Calculated properties

Formula  Symmetry  Functional  Result
Ru2ScSi  Cmcm, No. 63  r2SCAN  PDOS(E_F) of scandium 3d orbitals per eV per atom of Sc 0.30; PDOS(E_F) of ruthenium 4d orbitals per eV per atom of Ru 0.59; PDOS(E_F) of silicon 3p orbitals per eV per atom of Si 0.20
HfZr3Se6  C2/m  r2SCAN  PDOS(E_F) of hafnium 5d orbitals per eV per atom of Hf 0.69; PDOS(E_F) of zirconium 4d orbitals per eV per atom of Zr 1.10; PDOS(E_F) of selenium 4p orbitals per eV per atom of Se 0.11
Cu2PtPd2Mn2  C2/m, No. 12  r2SCAN  PDOS(E_F) of manganese 3d orbitals per eV per atom of Mn 0.25; PDOS(E_F) of palladium 4d orbitals per eV per atom of Pd 0.29; PDOS(E_F) of platinum 5d orbitals per eV per atom of Pt 0.31; PDOS(E_F) of copper 3d orbitals per eV per atom of Cu 0.14
In2Sn  C2/m  r2SCAN  PDOS(E_F) of indium 5s orbitals per eV per atom of In 0.10; PDOS(E_F) of indium 5p orbitals per eV per atom of In 0.32; PDOS(E_F) of tin 5s orbitals per eV per atom of Sn 0.063; PDOS(E_F) of tin 5p orbitals per eV per atom of Sn 0.38
PtPd8Fe2  C2/m, No. 12  r2SCAN  PDOS(E_F) of iron 3d orbitals per eV per atom of Fe 0.54; PDOS(E_F) of palladium 4d orbitals per eV per atom of Pd 0.48; PDOS(E_F) of platinum 5d orbitals per eV per atom of Pt 0.73
Mo2Rh6Pt  Fmmm  r2SCAN  PDOS(E_F) of molybdenum 4d orbitals per eV per atom of Mo 1.02; PDOS(E_F) of rhodium 4d orbitals per eV per atom of Rh 0.88; PDOS(E_F) of platinum 5d orbitals per eV per atom of Pt 0.51
RuZr6As2  P-62m, No. 189  r2SCAN  PDOS(E_F) of zirconium 4d orbitals per eV per atom of Zr 1.20; PDOS(E_F) of ruthenium 4d orbitals per eV per atom of Ru 0.83; PDOS(E_F) of arsenic 4s orbitals per eV per atom of As 0.013; PDOS(E_F) of arsenic 4p orbitals per eV per atom of As 0.10
Zr4As3P  P-3m1  r2SCAN  PDOS(E_F) of zirconium 4d orbitals per eV per atom of Zr 0.52; PDOS(E_F) of arsenic 4s orbitals per eV per atom of As 0.004; PDOS(E_F) of arsenic 4p orbitals per eV per atom of As 0.047; PDOS(E_F) of phosphorus 3p orbitals per eV per atom of P 0.033
PtLi2P2  P4/mbm, No. 127  r2SCAN  PDOS(E_F) of platinum 5d orbitals per eV per atom of Pt 0.34; PDOS(E_F) of phosphorus 3p orbitals per eV per atom of P 0.27
Ga2CaBa2  R-3m, No. 166  r2SCAN  PDOS(E_F) of barium 5d orbitals per eV per atom of Ba 0.54; PDOS(E_F) of calcium 3d orbitals per eV per atom of Ca 0.24; PDOS(E_F) of gallium 4s orbitals per eV per atom of Ga 0.012; PDOS(E_F) of gallium 4p orbitals per eV per atom of Ga 0.41
Al2Cu2Pt2TiSc  P-4m2, No. 115  r2SCAN  PDOS(E_F) of scandium 3d orbitals per eV per atom of Sc 0.72; PDOS(E_F) of titanium 3d orbitals per eV per atom of Ti 1.22; PDOS(E_F) of platinum 5d orbitals per eV per atom of Pt 0.22; PDOS(E_F) of copper 3d orbitals per eV per atom of Cu 0.19; PDOS(E_F) of aluminum 3p orbitals per eV per atom of Al 0.36
PdAg2Rb3Br9  P-3m1, No. 164  r²SCAN+rVV10  PDOS(E_F) of silver 4d orbitals per eV per atom of Ag 0.29; PDOS(E_F) of palladium 4d orbitals per eV per atom of Pd 0.47; PDOS(E_F) of bromine 4p orbitals per eV per atom of Br 0.23
Rh3Co2  C2/m, No. 12  r2SCAN  PDOS(E_F) of cobalt 3d orbitals per eV per atom of Co 0.94; PDOS(E_F) of rhodium 4d orbitals per eV per atom of Rh 1.11
Cr3C2 (chrome carbide)  Pnma, No. 62  r2SCAN  PDOS(E_F) of chromium 3d orbitals per eV per atom of Cr 0.69; PDOS(E_F) of carbon 2p orbitals per eV per atom of C 0.099
Al4PtYGe2  R-3m, No. 166  r2SCAN  PDOS(E_F) of yttrium 4d orbitals per eV per atom of Y 0.28; PDOS(E_F) of platinum 5d orbitals per eV per atom of Pt 0.081; PDOS(E_F) of aluminum 3p orbitals per eV per atom of Al 0.14; PDOS(E_F) of germanium 4s orbitals per eV per atom of Ge 0.008; PDOS(E_F) of germanium 4p orbitals per eV per atom of Ge 0.14
InPtPd2  Pmmn, No. 59  r2SCAN  PDOS(E_F) of palladium 4d orbitals per eV per atom of Pd 0.29; PDOS(E_F) of platinum 5d orbitals per eV per atom of Pt 0.45; PDOS(E_F) of indium 5s orbitals per eV per atom of In 0.067; PDOS(E_F) of indium 5p orbitals per eV per atom of In 0.25